Calculated properties

At the PBEsol+DMFT at 600 K with a fixed double counting level, Ti4Zn3Al [Pmmm] shows a magnetic ions' share of the states at the poorer edge of the gap by DMFT, taken as 0 if there is no gap or a wide band sets it of 0.00 % and an electronic heat capacity coefficient by DMFT of 28.0 mJ/(mol K²).

According to r²SCAN+DMFT at 600 K with a fixed double counting, Y2OsGa3 [P63/mmc] has a magnetic ions' share of the states at the poorer edge of the gap by DMFT, taken as 0 if there is no gap or a wide band sets it of 0.00 % and an electronic heat capacity coefficient by DMFT of 4.92 mJ/(mol K²).